Q: What does PBEsol+U give for MnTiSr2O6 in Fm-3m (remark: not the ground state)?
A: The unit cell volume (Z = 4) is 455.8 Å³ and the volume per atom is 11.39 Å³.

Q: What does PBEsol give for AlSn2Mn3 in Cmmm (remark: not the ground state)?
A: The unit cell volume (Z = 2) is 180.5 Å³.

Q: What does PET-MAD-S 1.6 (machine-learned potential) give for WGe2SiO8 in Immm?
A: The conventional cell volume (24 atoms) is 227.6 Å³.

Task: estimate the SevenNet-0 (machine-learned potential) result for AlNi2 in I4/mcm.
Answer: unit cell volume 147.1 Å³, number of atoms in the cell 12 and volume per atom 12.26 Å³

Task: estimate the r2SCAN result for RuO2H in P2_1.
Answer: conventional cell volume (Z = 4) 130.4 Å³

Task: estimate the SOGGA result for Ni4MoReTi6 in I4/mmm.
Answer: conventional cell volume 328.1 Å³ and number of atoms in the cell 24

Task: estimate the PBEsol result for Al6BSb7 in R3m.
Answer: unit cell volume (hexagonal axes, 42 atoms) 1159 Å³ and volume per atom 27.60 Å³

Task: estimate the MS-B86bl result for MnLiCsTe2 in I-4m2 (remark: not the ground state).
Answer: cell volume V 348.3 Å³ and number of formula units Z 2

Q: What does PBEsol give for CuMo3 in Pm-3n?
A: The cell volume is 115.0 Å³ and the number of atoms in the cell is 8.

Task: estimate the r2SCAN result for ZrAuZn2 in F-43m.
Answer: cell volume 270.8 Å³, number of atoms in the cell 16 and volume per atom 16.92 Å³

Q: What does LDA give for Ru2GaV in P4/mmm?
A: The unit cell volume is 51.65 Å³ and the number of atoms in the cell is 4.

Task: estimate the SevenNet-0 (machine-learned potential) result for Ga2Al2N3As in P3m1 (remark: doubtful: it relaxed to a cell whose proportions differ from the given one's by over 8%).
Answer: unit-cell volume (Z = 1) 107.1 Å³ and volume per atom 13.39 Å³

Q: What does r2SCAN+rVV10 give for rock-salt SrO in Fm-3m?
A: The unit-cell volume (Z = 4) is 136.0 Å³.

Task: estimate the PBEsol result for NiRh5 in Cmmm.
Answer: volume of the conventional unit cell 156.8 Å³ and number of formula units Z 2

Task: estimate the PET-MAD-S 1.6+D3(BJ) (machine-learned potential) result for BaAl2S4 (barium thioaluminate) in Cccm.
Answer: cell volume (Z = 4) 708.6 Å³

Task: estimate the LDA result for WAs in P4/nmm.
Answer: unit cell volume 60.67 Å³ and number of formula units Z 2

Q: What does r2SCAN give for MgAg2 in Cmcm?
A: The unit cell volume (Z = 4) is 212.2 Å³.

Q: What does LDA give for Ca4RbP2As in P4/mmm?
A: The unit cell volume is 256.6 Å³ and the number of formula units Z is 1.

Q: What does PBE give for In2PN in R3m?
A: The conventional cell volume (hexagonal axes) is 250.9 Å³ and the number of atoms in the cell is 12.

Q: What does r2SCAN give for Li2ScP2 in P-3m1?
A: The unit cell volume is 86.15 Å³ and the number of atoms in the cell is 5.

Task: estimate the PET-OMAD-S+D3(BJ) (machine-learned potential) result for ZrHf2SSe5 in Cm.
Answer: cell volume V (18 atoms) 400.1 Å³

Q: What does PET-MAD-S 1.6 (machine-learned potential) give for SnCuLu in P6_3mc?
A: The volume of the unit cell is 121.5 Å³ and the number of formula units Z is 2.

Task: estimate the PET-OMat-S (machine-learned potential) result for Co2Nb in Immm.
Answer: unit cell volume (Z = 2) 78.81 Å³

Q: What does SevenNet-l3i5 (machine-learned potential) give for Ni5Pd3 in Cmmm?
A: The volume of the conventional unit cell is 204.8 Å³, the number of formula units Z is 2 and the volume per atom is 12.80 Å³.